First-principles data

GGA-PBEsol run on Cd5ZnSTe5 (P3m1) finished: elastic constant C33 = 78.77 GPa, elastic constant C44 = 12.64 GPa, Poisson's ratio (Hill average) = 0.347, longitudinal speed of sound in a polycrystal = 3.353 km/s, transverse speed of sound in a polycrystal = 1.622 km/s, elastic Debye temperature = 171.9 K